Computed values

We ran PET-MAD-S 1.6 (machine-learned potential) on Ga3AlN2As2 (Cm) and found that its volume of the conventional unit cell (16 atoms) is 262.4 Å³ and its volume per atom is 16.40 Å³.